Computed values

Compound & Space group & Method & Result \\
\hline
NpTiCl6 & C2/m, No. 12 & r²SCAN+U+rVV10 & electron mass within layers 1.2 m_e; electron density of states mass 1.5 m_e; effective density of conduction states at 300 K 4.6e+19 per cm³; distance to the next conduction band of its spin 0.11 eV; distance to the conduction bottom of the other spin 0.84 eV; hole mass 4.5 m_e \\
C4H8CaO10P2 & P2/c, No. 13 & r²SCAN+rVV10 & electron mass within layers 16 m_e; electron density of states mass 11 m_e; effective density of conduction states at 300 K 9.3e+20 per cm³; distance to the next conduction band 0.00 eV; hole mass 32 m_e; hole density of states mass 23 m_e \\
CoHfCl6 & C2/c & r²SCAN+U+rVV10 & electron mass within layers 9.7 m_e; electron density of states mass 11 m_e; effective density of conduction states at 300 K 9.2e+20 per cm³; distance to the next conduction band of its spin 0.62 eV; hole mass 11 m_e; hole mass within layers 8.4 m_e \\
ZrTeSe4 & P2/m & r²SCAN+rVV10 & electron mass within layers 0.32 m_e; electron density of states mass 0.90 m_e; effective density of conduction states at 300 K 2.1e+19 per cm³; distance to the next conduction band 0.15 eV; hole mass 0.26 m_e; hole mass within layers 0.20 m_e \\
Na2CaP2S6·8H2O & C2/c & r²SCAN+rVV10 & electron mass within layers 1.1 m_e; electron density of states mass 1.1 m_e; effective density of conduction states at 300 K 2.8e+19 per cm³; distance to the next conduction band 0.25 eV; hole mass 7.3 m_e; hole mass within layers 6.1 m_e \\
Cr2S2BrCl & Pmm2, No. 25 & r²SCAN+rVV10 & electron mass within layers 0.42 m_e; electron density of states mass 3.8 m_e; effective density of conduction states at 300 K 1.9e+20 per cm³; distance to the next conduction band of its spin 0.02 eV; distance to the conduction bottom of the other spin 1.01 eV; hole mass 0.98 m_e \\
CaYbI4 & P2/m, No. 10 & r²SCAN+rVV10 & electron mass within layers 0.53 m_e; electron density of states mass 1.1 m_e; effective density of conduction states at 300 K 3.1e+19 per cm³; distance to the next conduction band 0.01 eV; hole density of states mass 42 m_e; effective density of valence states at 300 K 6.7e+21 per cm³ \\
C4H12AgCsN2O8S4 & C2/c, No. 15 & r²SCAN+rVV10 & electron mass within layers 0.84 m_e; electron density of states mass 0.88 m_e; effective density of conduction states at 300 K 2.1e+19 per cm³; distance to the next conduction band 0.18 eV; hole mass 20 m_e; hole mass within layers 15 m_e \\
C16H20Br4CdN6O8 & P-1, No. 2 & r²SCAN+rVV10 & electron mass within layers 1.6 m_e; electron density of states mass 4.2 m_e; effective density of conduction states at 300 K 2.2e+20 per cm³; distance to the next conduction band 0.13 eV; hole mass 4.7 m_e; hole mass within layers 3.6 m_e \\
KH7C3O3 & C2/m, No. 12 & r²SCAN+rVV10 & electron mass within layers 0.68 m_e; electron density of states mass 1.2 m_e; effective density of conduction states at 300 K 3.4e+19 per cm³; distance to the next conduction band 0.70 eV; hole mass 2.4 m_e; hole mass within layers 1.7 m_e \\
AgAsBr4 & C2/c, No. 15 & r²SCAN+rVV10 & electron mass within layers 1.3 m_e; electron density of states mass 2.7 m_e; effective density of conduction states at 300 K 1.1e+20 per cm³; distance to the next conduction band 0.14 eV; hole mass 0.61 m_e; hole mass within layers 0.49 m_e \\
ZnSb2O3Cl2 & Pnma, No. 62 & r²SCAN+rVV10 & electron mass within layers 1.1 m_e; electron density of states mass 2.0 m_e; effective density of conduction states at 300 K 7e+19 per cm³; distance to the next conduction band 0.00 eV; hole mass 3.9 m_e; hole mass within layers 8.6 m_e \\